{"compound": "FeRuPd2Al4", "space_group": "P4/mmm", "system": "double counting: fixed, bands: pbesol, kelvin: 600", "method": "PBEsol+DMFT at 600 K with a fixed double counting, paramagnetic", "DMFT-calculated electronic gap of the paramagnet [eV]": 0.0, "DMFT mass renormalization": 1.73, "DMFT Sommerfeld coefficient per mole of formula units [mJ/(mol K²)]": 17.6, "maximum persistent local moment μ_loc (one Cartesian component, paramagnetic DMFT) [μ_B]": 0.72, "largest instantaneous local magnetic moment along one axis from DMFT [μ_B]": 1.77}
{"compound": "Co4Rh5Pt", "space_group": "Amm2", "system": "double counting: fixed, bands: r2scan, kelvin: 600", "method": "r²SCAN+DMFT at 600 K with a fixed double counting, paramagnetic", "DMFT-calculated electronic gap of the paramagnet [eV]": 0.0}
{"compound": "La3Co8Tl2", "space_group": "P-3m1", "system": "double counting: fixed, bands: r2scan, kelvin: 600", "method": "r²SCAN+DMFT at 600 K with a fixed double counting, paramagnetic", "DMFT-calculated electronic gap of the paramagnet [eV]": 0.0, "maximum persistent local moment μ_loc (one Cartesian component, paramagnetic DMFT) [μ_B]": 0.62, "largest instantaneous local magnetic moment along one axis from DMFT [μ_B]": 1.52}
{"compound": "Th5FePd14", "space_group": "C2/m", "system": "double counting: fixed, bands: pbesol, kelvin: 600", "method": "PBEsol+DMFT at 600 K with a fixed double counting, paramagnetic", "DMFT-calculated electronic gap of the paramagnet [eV]": 0.0, "DMFT mass renormalization": 2.36, "DMFT Sommerfeld coefficient per mole of formula units [mJ/(mol K²)]": 46.1, "maximum persistent local moment μ_loc (one Cartesian component, paramagnetic DMFT) [μ_B]": 1.46, "largest instantaneous local magnetic moment along one axis from DMFT [μ_B]": 2.12}
{"compound": "Mn3As", "space_group": "Cmcm", "method": "PBEsol+DMFT at 600 K with a fixed double counting, paramagnetic", "DMFT-calculated electronic gap of the paramagnet [eV]": 0.0, "largest instantaneous local magnetic moment along one axis from DMFT [μ_B]": 3.79, "maximum persistent local moment μ_loc (one Cartesian component, paramagnetic DMFT) [μ_B]": 3.70}
{"compound": "Zr3Cr2Ga6", "space_group": "Pmmn", "method": "PBEsol+DMFT at 600 K with a fixed double counting, paramagnetic", "DMFT-calculated electronic gap of the paramagnet [eV]": 0.0, "instantaneous on-site magnetic moment m_inst (DMFT) [μ_B]": 3.612, "long-time μ_loc (DMFT) [μ_B]": 3.29}
{"compound": "cubic perovskite BaMoO3", "system": "double counting: following, bands: r2scan, kelvin: 600", "method": "r²SCAN+DMFT at 600 K, paramagnetic", "DMFT-calculated electronic gap of the paramagnet [eV]": 0.0}